Computed values

## AlTiN2 in P4/mmm, N migration by the vacancy mechanism, path: the easiest that leads in all three directions
r2SCAN on a learned potential's paths results
activation energy for migration in all three dimensions: 4.32 eV

## trigonal BaZnO$_2$ (barium zinc oxide) in P3$_1$21, migration of the Zn vacancy, ion charge: 2, path: the easiest that leads in all three directions
r2SCAN on a learned potential's paths results
activation energy for migration in all three dimensions: 2.86 eV

## hexagonal YbPd$_2$Al$_3$ in P6/mmm, Al diffusing interstitially, path: the easiest that leads in all three directions
r2SCAN on a learned potential's paths results
activation energy for migration in all three dimensions: 1.13 eV